{"compound": "Sc₃Ni₂Zn", "space_group": "No. 123", "system": "+2.4% biaxial strain in (100), no Poisson relaxation", "method": "HSE06 hybrid DFT", "calculated band gap [eV]": 0.00}
{"compound": "LiYbAu₂P₂", "space_group": "No. 164", "system": "at the lattice parameters of LiYbCu₂P₂", "method": "r²SCAN+rVV10", "calculated band gap [eV]": 0.00}
{"compound": "NiPtTe₃", "space_group": "No. 166", "method": "HSE06 hybrid DFT", "calculated band gap [eV]": 0.00}
{"compound": "BaLa₂BeS₅", "space_group": "No. 14", "method": "r2SCAN meta-GGA", "calculated band gap [eV]": 2.52}
{"compound": "RbKNa₂S₂", "space_group": "No. 99", "method": "HSE06 hybrid DFT", "calculated band gap [eV]": 3.44}
{"compound": "PbVO₂(SeO₃)F", "space_group": "No. 61", "system": "r2SCAN-optimized structure", "method": "GLLB-SC", "calculated band gap [eV]": 3.88, "experiment": "PbVO2(SeO3)F (orthorhombic): band gap = 2.69 eV"}
{"compound": "Tl2AlF5", "space_group": "Cmcm", "method": "r2SCAN meta-GGA", "calculated band gap [eV]": 4.25}
{"compound": "Rb₂In₂(Te₄O₁₀)(TeO₃)₂", "space_group": "No. 2", "method": "HSE06 hybrid DFT", "calculated band gap [eV]": 4.31}
{"compound": "SrAsP₂", "space_group": "No. 12", "method": "HSE06 hybrid DFT", "calculated band gap [eV]": 0.00}
{"compound": "ZnAlPSe", "space_group": "No. 160", "method": "DD-r²SCANH with spin-orbit coupling", "calculated band gap [eV]": 3.16}
{"compound": "K₂SrPuO₄", "space_group": "No. 10", "method": "HSE06 hybrid DFT", "calculated band gap [eV]": 3.36}
{"compound": "YCo₂GeP", "space_group": "No. 107", "method": "HSE06 hybrid DFT", "calculated band gap [eV]": 0.00}
{"compound": "Pb₂ZnI₆", "space_group": "No. 162", "method": "GW (G0W0 from r²SCAN)", "calculated band gap [eV]": 3.62}
{"compound": "LaRuF₇", "space_group": "No. 14", "method": "r²SCAN+rVV10", "calculated band gap [eV]": 0.72}
{"compound": "Ba₂Sr₂In₂N", "space_group": "No. 141", "method": "r2SCAN meta-GGA", "calculated band gap [eV]": 0.00}
{"compound": "Rb₂MgBr₄", "space_group": "No. 139", "method": "HSE06 hybrid DFT", "calculated band gap [eV]": 5.04}